GGA-PBE predicts that orthorhombic Ga4NiNd (space group #63) has a conventional cell volume (24 atoms) of 433.2 Å³.
PET-OMAD-S (machine-learned potential) predicts that hexagonal Co3YB2 (space group #191) has a volume of the unit cell of 63.06 Å³ and a number of formula units Z of 1.
PET-OMat-S (machine-learned potential) gives tetragonal Al5Ni3IrRu (space group #99) a conventional cell volume of 127.1 Å³, a number of atoms in the cell of 10 and a volume per atom of 12.71 Å³.
r²SCAN gives Cu2PdGeO5 (space group Cmc21) a volume of the unit cell of 1521 Å³, a number of atoms in the cell of 144 and a volume per atom of 10.56 Å³.
SevenNet-0 (machine-learned potential) predicts that orthorhombic CoB4 (space group #58) has a unit cell volume (10 atoms) of 73.60 Å³ and a volume per atom of 7.360 Å³.
PET-OMat-S (machine-learned potential) gives cubic MoLaCaTlO6 (space group #216) a cell volume V (40 atoms) of 580.6 Å³ and a volume per atom of 14.51 Å³.
vdW-DF2 predicts that trigonal Rh2Pd (space group #164) has a cell volume (Z = 1) of 47.64 Å³.
optB88-vdW predicts that GaAlO3 (space group P21/m) has a unit cell volume of 112.2 Å³, a number of formula units Z of 2 and a volume per atom of 11.22 Å³.
SevenNet-0 (machine-learned potential) gives triclinic VNb3O10 (space group #1) a unit cell volume of 315.4 Å³ and a number of formula units Z of 1.
r2SCAN+rVV10 gives orthorhombic Zn5Ag (space group #65) a unit-cell volume (12 atoms) of 172.5 Å³ and a volume per atom of 14.37 Å³.
GGA-PBEsol predicts that monoclinic Ga3BP2Sb2 (space group #8) has a unit cell volume (Z = 2) of 344.3 Å³.
MACE-MPA-0 (machine-learned potential) predicts that orthorhombic BiSbTe3 (space group #62) (remark: doubtful: it relaxed to a cell whose proportions differ from the given one's by over 8%) has a cell volume of 750.7 Å³ and a number of atoms in the cell of 20.